Formula  Symmetry  Method  Remark  Result
Ca2MgF6  Immm  PBE+D3(BJ)  -  cell volume V (18 atoms) 226.6 Å³
triclinic Sc2Mn17C3  P1  DFT-r2SCAN  -  cell volume V (Z = 1) 291.3 Å³
orthorhombic EuPdTl2  Cmcm  DFT-PBE  -  cell volume V 412.0 Å³; number of atoms in the cell 16; volume per atom 25.75 Å³
tetragonal Mg5CdZn2O8  P4/mmm  DFT-PBEsol  -  cell volume V 161.2 Å³; number of formula units Z 1
tetragonal Mn2PdRhTe2  P-4m2  DFT-r2SCAN  -  cell volume V 120.7 Å³; number of atoms in the cell 6
tetragonal LaCoGe  P4/nmm  DFT-r2SCAN  doubtful: it relaxed to a cell whose proportions differ from the given one's by over 8%  cell volume V 126.7 Å³; number of atoms in the cell 6
hexagonal TiAg2  P6/mmm  MS1  -  cell volume V (Z = 1) 50.36 Å³; volume per atom 16.79 Å³
monoclinic B2Al3As4Sb  Cm  PET-OMat-S+D3(BJ) (machine-learned potential)  -  cell volume V (20 atoms) 400.8 Å³
monoclinic K2Ba2ZrSb2Te2  P21/c  DFT-r2SCAN  -  cell volume V 1594 Å³; number of atoms in the cell 36
monoclinic C2H10Cl4CuN2  P21/c  r²SCAN+rVV10  -  cell volume V (38 atoms) 413.4 Å³
NiTaTe2  Pmna  DFT-r2SCAN  -  cell volume V (Z = 4) 379.7 Å³
NbZr3Si2Ge2  Pm  optB88-vdW  -  cell volume V 144.0 Å³; number of atoms in the cell 8
monoclinic Sc4ZrN4  C2/m  DFT-r2SCAN  -  cell volume V 233.5 Å³; number of atoms in the cell 18; volume per atom 12.97 Å³
monoclinic Fr2ThCdPo4  C2  r²SCAN+rVV10  -  cell volume V 785.4 Å³; number of atoms in the cell 16
beta-trilithium nitride  -  DFT-HSE06  -  cell volume V (8 atoms) 66.52 Å³
monoclinic NaBeBO3  Cc  r²SCAN+rVV10  -  cell volume V (24 atoms) 291.4 Å³
triclinic AuFeClBr3  P1  HSE06+D3  -  cell volume V 202.0 Å³; number of formula units Z 1
orthorhombic potassium cyanide  Pmmn  r²SCAN+D3(BJ)  -  cell volume V (Z = 2) 132.3 Å³; volume per atom 22.05 Å³
cubic CsCaCrF6  F-43m  DFT-r2SCAN  -  cell volume V (36 atoms) 602.3 Å³
trigonal RbNaAg2Se2  P-3m1  DFT-PBEsol  -  cell volume V 149.6 Å³; number of atoms in the cell 6
rhombohedral VNbCB  R3m  MACE-MPA-0 (machine-learned potential)  -  cell volume V (hexagonal axes, Z = 3) 127.4 Å³; volume per atom 10.62 Å³
monoclinic Sc3Se2S2  C2/m  DFT-r2SCAN  -  cell volume V 298.5 Å³; number of formula units Z 2
tetragonal TiNi6Al  P4/mmm  DFT-PBE  -  cell volume V 92.25 Å³; number of atoms in the cell 8
tetragonal thallium gallium ditelluride  I4/mcm  DFT-PBEsol  -  cell volume V 471.7 Å³; number of formula units Z 4
C8H2O3Cl2  C2/c  r²SCAN+rVV10  -  cell volume V 738.6 Å³; number of formula units Z 4
monoclinic Pb6S2Te3Se  C2  DFT-PBEsol  -  cell volume V (Z = 2) 715.5 Å³
Cu3Au-type PtCu3  -  MEAM (force field)  -  cell volume V (Z = 1) 50.87 Å³
monoclinic TaVMo2  C2/m  DFT-HSE06  -  cell volume V (Z = 2) 123.7 Å³
monoclinic Y2Pt6Al  C2/m  PET-OMat-S (machine-learned potential)  -  cell volume V 329.0 Å³; number of atoms in the cell 18
Ga2AlIn2Sb5  R3m  PET-OMat-S (machine-learned potential)  -  cell volume V (hexagonal axes) 979.4 Å³; number of formula units Z 3
tetragonal Mn5Ga2Si  I4/mmm  DFT-r2SCAN  -  cell volume V (Z = 2) 205.6 Å³
orthorhombic calcium iridate  Cmcm  BEEF-vdW  -  cell volume V 235.4 Å³; number of formula units Z 4